DFT results

[GGA-PBEsol] In₄Pd₆SnPb (C2/m, no. 12): volume of the conventional unit cell = 426.6 Å³, number of formula units Z = 2, volume per atom = 17.77 Å³
[r²SCAN] MgBe19S20 (Cc): volume of the conventional unit cell = 2490 Å³, number of formula units Z = 4, volume per atom = 15.56 Å³
[PET-OMat-S+D3(BJ) (machine-learned potential)] LaSc₅GaN₇ (Cm, no. 8): volume of the conventional unit cell = 338.8 Å³, number of atoms in the cell = 28
[r²SCAN] Mn₂NiGaC (P4/mmm, no. 123): volume of the conventional unit cell (Z = 1) = 59.05 Å³, volume per atom = 11.81 Å³
[rVV10] HfZr2S4Se2 (Cm): volume of the conventional unit cell (Z = 2) = 432.3 Å³, volume per atom = 24.02 Å³
[GGA-PBEsol] CaPt3Al2 (P6/mmm): volume of the conventional unit cell (Z = 1) = 104.6 Å³
[PET-OMat-S (machine-learned potential)] Pb₂CdS₃ (P3̄m1, no. 164): volume of the conventional unit cell (6 atoms) = 149.1 Å³, volume per atom = 24.86 Å³
[rVV10] PN2F5 (P1) (remark: doubtful): volume of the conventional unit cell = 127.1 Å³, number of atoms in the cell = 8
[r²SCAN] Li₃SbS₄ (P4̄2₁c, no. 114): volume of the conventional unit cell = 328.6 Å³, number of formula units Z = 2
[r²SCAN] MgPd₂As (Fm3̄m, no. 225): volume of the conventional unit cell = 249.9 Å³, number of atoms in the cell = 16
[SevenNet-0 (machine-learned potential)] Ru₂PS (Pmm2, no. 25) (remark: doubtful: it relaxed to a cell whose proportions differ from the given one's by over 8%): volume of the conventional unit cell (Z = 1) = 58.49 Å³
[r²SCAN] KCdSb (P213): volume of the conventional unit cell (12 atoms) = 438.2 Å³, volume per atom = 36.52 Å³
[r2SCAN+rVV10] BaCdSiTe4 (P4/nbm): volume of the conventional unit cell = 526.1 Å³, number of atoms in the cell = 14
[r²SCAN] TiRuAl₄ (Cmmm, no. 65): volume of the conventional unit cell (12 atoms) = 219.4 Å³
[AM05] HfSnO₄ (Cmmm, no. 65): volume of the conventional unit cell (Z = 2) = 150.6 Å³
[SevenNet-0 (machine-learned potential)] AgIn₂AsS₂ (I4̄m2, no. 119): volume of the conventional unit cell (Z = 2) = 323.0 Å³
[LDA] Al₂InB₂As₅ (Cm, no. 8): volume of the conventional unit cell (Z = 2) = 382.8 Å³
[r²SCAN] ReIr₃Pt₂ (P2/m, no. 10): volume of the conventional unit cell (12 atoms) = 175.2 Å³
[r²SCAN] CrPdNi4 (F-43m) (remark: not the ground state): volume of the conventional unit cell = 289.9 Å³, number of formula units Z = 4
[r²SCAN] Sr₆RhZn₂ (P2₁/c, no. 14): volume of the conventional unit cell = 703.1 Å³, number of formula units Z = 2
[MACE-MPA-0 (machine-learned potential)] Pt2PdGa (Fmmm): volume of the conventional unit cell = 490.3 Å³, number of atoms in the cell = 32
[r2SCAN+rVV10] KNa(BH₄)₂ (R3̄m, no. 166): volume of the conventional unit cell (hexagonal axes) = 368.3 Å³, number of atoms in the cell = 36
[SevenNet-0 (machine-learned potential)] Sc₆Al₂O (Fm3̄m, no. 225): volume of the conventional unit cell (Z = 4) = 669.9 Å³
[r2SCAN+rVV10] TiAuZnGa (Pmmm, no. 47): volume of the conventional unit cell = 62.02 Å³, number of atoms in the cell = 4, volume per atom = 15.51 Å³